DFT results

compound, symmetry, system, theory, remark, result
titanium trisulphide (TiS₃), "P2₁/m, monoclinic", self-localized electron, r2SCAN+rVV10, no self-trapped carrier was found, stabilisation energy of the self-trapped state 0.00 eV
Hf₃Ti₂Al₄, "C2/m, monoclinic", -, r2SCAN, -, reflectivity at 450 nm 52 %; reflectivity at 550 nm 50 %; reflectivity at 633 nm 52 %; reflectivity at 650 nm 52 %
CaAs₂O₆, "P3̄1m, trigonal", "vanadium substituting for Ca, in the growth regime where the defect forms most readily", r2SCAN with HSE06 band edges, further charges may be stable, "E_f(q = +3, EF = E_VBM) -5.07 eV; E_f(q = +2, EF = E_VBM) -3.40 eV; E_f(q = +1, EF = E_VBM) -1.34 eV; E_f(q = 0, EF = E_VBM) 1.78 eV"
WBi, "P3̄m1, trigonal", -, r2SCAN+rVV10, -, mean atomic volume 25.7 A^3/atom
IrCu₃, "P4/nmm, tetragonal", -, r2SCAN, -, mean atoms-in-molecules (AIM) charge on Ir -0.15 e; mean atoms-in-molecules (AIM) charge on Cu 0.05 e
Zr3Ti3N, P1, at 6 GPa, MACE-MPA-0 (machine-learned potential), -, mean atomic volume 17.3 A^3/atom
tetracobalt nitride (Co₄N), "Pm3̄m, cubic", -, optB86b-vdW, -, theoretical Eg 0.00 eV
EuOs4Sb12, Im-3, -, r2SCAN+rVV10, -, D(EF) 0.78 per eV per atom
CaCo(AsO₄)F, "C2/c, monoclinic", -, r2SCAN+U, -, hole effective mass at 8 degrees from the crystallographic c direction 5.5 m0; hole effective mass at 8 degrees from the direction perpendicular to the bc plane 34 m0; hole effective mass along [010] 36 m0
Ge₅SbTe₇, "Cm, monoclinic", -, r2SCAN+rVV10, -, theoretical Eg 0.00 eV
Ba₃MgUS₆, "R3̄c, rhombohedral", -, r2SCAN+rVV10, -, modulus of the magnesium nuclear quadrupole coupling e²Qq/h 2.24 MHz; maximum magnesium nuclear quadrupole resonance (NQR) frequency 0.672 MHz; electric field gradient (EFG) Vzz at sulfur nuclei -0.36 ×10²¹ V/m²; EFG asymmetry parameter η at the S site 0.95; modulus of the sulfur nuclear quadrupole coupling e²Qq/h 0.599 MHz; maximum sulfur nuclear quadrupole resonance (NQR) frequency 0.342 MHz
Ta₃MoFe₂, "P4/mmm, tetragonal", -, r2SCAN, -, volume-normalized absorption cross section of a small nanosphere in water (400–700 nm) 10 μm²/μm³; volume-normalized absorption cross section of a small nanosphere in water (700–1350 nm) 3.7 μm²/μm³
delafossite YCuO₂(011̄5) surface, "R3̄m, rhombohedral", "outermost layer half a plane of YO₂, subsurface Cu, from the bulk band edges", r2SCAN, -, surface EA 2.28 eV
crystalline PtTa on amorphous HfO2, -, -, r2SCAN with HSE06 band edges, a learned potential made the glass; doubtful, ΦBp 3.704 eV
Fe2Al3, P-3m1, -, PBEsol, not the ground state, isotropic aggregate VS 3.635 km s⁻¹; Debye temperature (elastic) 499.3 K
sodium cyanate (NaOCN), "R3m, rhombohedral", -, r2SCAN, signs depend on the cell's orientation, Pockels coefficient r33 -0.71 pm/V; Pockels coefficient r51 0.33 pm/V; Pockels coefficient r22 0.25 pm/V; Pockels coefficient r13 -0.08 pm/V
film of cubic TiPtGe (100) on tetragonal NaMgAs (001), -, -, r2SCAN+rVV10 with HSE06 band edges, -, valence band lineup (film measured from the substrate) 1.33 eV; conduction band lineup (film measured from the substrate) 1.07 eV
Ba₂USe₂S₂, "I4/mmm, tetragonal", -, r2SCAN+rVV10, -, interband part of Im ε(ω) at a photon energy of 3 eV 3.5; interband part of Im ε(ω) at a photon energy of 5 eV 6.0
film of cubic SrCl₂ (110) on tetragonal SnO₂ (110), -, -, r2SCAN+rVV10 with HSE06 band edges, -, valence band lineup (film measured from the substrate) 0.0648 eV; conduction band lineup (film measured from the substrate) 3.86 eV
β-thorium disilicide, -, -, r2SCAN, "metallic, and in good metals electrons carry most of the heat", ratio of bulk modulus to shear modulus 2.24; P-wave velocity VP 4.82 km s⁻¹; speed of sound (transverse waves) 2.55 km s⁻¹; Debye sound velocity vD 2.85 km s⁻¹; Debye temp. 310 K; minimum phonon thermal conductivity 0.74 W/(m K)
lanthanum ammonium sulfate (NH₄La(SO₄)₂), "P2₁/m, monoclinic", negative charge carriers (e⁻), HSE06 with spin–orbit coupling, -, S at carrier concentration 1e+18 cm⁻³ and T = 600 K -750 μV K⁻¹; S at carrier concentration 1e+19 cm⁻³ and T = 600 K -552 μV K⁻¹
FeCoSb₆, "C2/m, monoclinic", -, r2SCAN, -, dNN(Co–Sb) 2.53 angstrom; dNN(Fe–Sb) 2.56 angstrom
CaGa₄Al, "P6/mmm, hexagonal", -, r2SCAN, -, number of electrons in occupied 4s states per Ga atom 1.2; occupied Ga 4s band center relative to the Fermi level -6.11 eV; number of electrons in occupied 4p states per Ga atom 2.2; occupied Ga 4p band center relative to the Fermi level -3.58 eV; number of electrons in occupied 3p states per Al atom 1.8; occupied Al 3p band center relative to the Fermi level -4.64 eV
La₄CuMn₃O₁₂, "P1̄, triclinic", -, r2SCAN+U, -, electric field gradient (EFG) Vzz at copper nuclei -17.2 ×10²¹ V/m²; EFG asymmetry parameter η at the Cu site 0.90; modulus of the copper nuclear quadrupole coupling e²Qq/h 91.4 MHz; maximum copper nuclear quadrupole resonance (NQR) frequency 51.5 MHz